DFT results

With r2SCAN with HSE06's shift, we obtain for a-(SnO₂)₀.₅₅₈(ZnO)₀.₂₃₂(SiO₂)₀.₁₅₈(In₂O₃)₀.₀₅₃ (remark: a learned potential made the glass) an index of refraction at 633 nm of 1.962.

Calculations on Co₅NbTi₄ (P4/mmm) with DFT-r2SCAN yield a colour parameter L* of 75, a CIELAB a* of 2, a colour coordinate b* of -4 and a chroma in the CIE L*a*b* colour space of 4.

With r2SCAN+rVV10 with HSE06 band edges, we obtain for V_S in ordered Zr₀.₅Ti₀.₅S₂ (C2/m) (site 4i at 0.12 0 0.77, in the growth that favours it most) (remark: further charges may be stable) a formation energy for EF in the middle of the band gap of 0.64 eV.

With DFT-r2SCAN, we obtain for Dion–Jacobson Ta₃Ba₂CsO₁₀ a nearest-neighbour Ta–O distance of 1.76 Å, a nearest-neighbour Ba–O distance of 2.76 Å and a nearest-neighbour Cs–O distance of 3.22 Å.

Calculations on rhombohedral MoS₂(0001)/Cu₂ZnSiTe₄(110) with r2SCAN+rVV10 yield a work of separation of 0.27 J/m^2, a minimum interfacial distance of 2.25 Å and an interfacial dipole energy of 0.01 eV.

With r2SCAN+rVV10, we obtain for the NbSe₂/monolayer phosphorene junction a work of separation without relaxation of 0.324 J/m^2, an interlayer distance of 3.382 Å, a contact work function of 5.756 eV and a ΔE_vac on adding the sheet of -0.499 eV.

With r2SCAN with HSE06 band edges, we obtain for TiC on Si(111) (remark: this method failed a lab check: a barrier's change between two nitrides or other such compounds on Si or Ge) a ΦBn of 0.442 eV and a ΦBp of 0.677 eV.

With OFR2, we obtain for K₂S (P4₂/mnm) a calculated minimum vertical band gap of 1.554 eV.

Calculations on Ga₂MgSe₄ (P-42m) with DFT-r2SCAN yield a lowest zone-centre optic mode frequency (negative when imaginary) of 81.44 cm^-1.

Calculations on amorphous Ta73Hf19La8 oxide with r2SCAN+rVV10 (remark: a learned potential made the glass; this method failed its lab check; its conductivities tend to be low) yield an Allen–Feldman κ at 100 K of 0.358 W/m·K, an Allen–Feldman κ at 150 K of 0.473 W/m·K, an Allen–Feldman κ at 200 K of 0.557 W/m·K, an Allen–Feldman κ at 250 K of 0.619 W/m·K, an Allen–Feldman κ at 400 K of 0.725 W/m·K and an Allen–Feldman κ at 500 K of 0.760 W/m·K.

Calculations on Ru₃Ta (P6₃/mmc) with DFT-r2SCAN yield an elastic stiffness constant C11 of 392 GPa, an elastic stiffness constant C12 of 262 GPa, an elastic stiffness constant C13 of 216 GPa, an elastic stiffness constant C33 of 500 GPa and an elastic stiffness constant C44 of 110 GPa.

With DFT-r2SCAN, we obtain for Ti₄AgS₈ (R-3m) an incompressibility of 45 GPa.

With PBEsol with spin–orbit coupling, we obtain for Sc2Ni2Sn (P4/mbm) a resistivity ρ at 300 K of 27 μΩ-cm.

Calculations on ZrGe₂O₆ (11-1) (C2/c) (O-terminated, with Ge beneath) with DFT-r2SCAN yield a specific surface energy of 0.8 J/m^2.

With DD-PBE0, we obtain for H substituting for O in AgNCO (P21/m) (1 in 8) a calculated largest spacing between adjacent energy levels near the Fermi level of 3.130 eV, a calculated gap between the highest occupied and lowest unoccupied levels of 2.378 eV, a cell spin magnetic moment of 1 μ_B and a maximum site-projected spin moment of 0.314 μ_B.

Calculations on Pt₄Ni₃Fe (I4/mmm) with r2SCAN with spin–orbit coupling yield a spin magnetization μ₀M of 0.84 T.

Calculations on Rh₄Mo (I4/mmm) with vdW-DF-cx (remark: doubtful: it includes the strain energy of another functional's geometry) yield a ΔHf of -0.1 eV per atom.

With DFT-HSE06, we obtain for K_Ba in CuYBaSe₃ (Cmcm) a charge-state transition level (0/−) referenced to the VBM of 0.04 eV and a charge-state transition level (0/−) under the CBM of 1.74 eV.

Calculations on tetragonal PbTiO₃(210)/SrAgP(10-10) with r2SCAN+rVV10 yield a work of separation of 0.94 J/m^2, a minimum interfacial distance of 2.36 Å and an interfacial dipole energy of -0.03 eV.

Calculations on WMn₃O₆ (R3) with r2SCAN+U yield a cv at 298 K of 0.445 J/(g K).

With r2SCAN+rVV10, we obtain for MnP₂S₈ (P-1) a B/G ratio of 1.46, a longitudinal wave speed cL of 4.13 km/s, a transverse sound velocity of 2.47 km/s, an average sound velocity of 2.73 km/s, a Debye temperature TD of 290 K and a κL,min of 0.64 W/m·K.

Calculations on Zr_Lu in WLu₂O₆ (P2₁2₁2₁) (site 4a at 0.01 0.1 0.47) with r2SCAN with HSE06 band edges (remark: further charges may be stable) yield an E_ZPL (hole capture, initial charge 0) of 3.88 eV, a dFC (hole capture, initial charge state 0) of 0.88 eV, an avg. phonon energy (h⁺ capture at q = 0) of 76 meV, a Huang–Rhys factor (lower bound) for hole capture in the 0 charge state of 11.6, a classical barrier for nonradiative hole capture in charge state 0 of 2.56 eV and a free-to-bound emission peak (radiative hole capture, initial q = 0) of 3.00 eV.

Calculations on ordered WSe₁.₆Te₀.₄ (P3m1) with DFT-HSE06 yield a density of electronic states g(E) within roughly 0.4 eV on either side of the Fermi level of 0.297 states/eV per atom.

Calculations on Ca₅Ge₂P (I4/mcm) with DFT-r2SCAN yield an electric field gradient (EFG) Vzz at germanium nuclei of 12.9 ×10²¹ V/m², an EFG asymmetry parameter η at the Ge site of 0.33, a size of the Ge NMR quadrupolar coupling CQ of 61.0 MHz, a highest zero-field quadrupole resonance frequency of the Ge nuclei of 10.1 MHz, an electric field gradient (EFG) Vzz at phosphorus nuclei of 0.55 ×10²¹ V/m² and an EFG asymmetry parameter η at the P site of 0.00.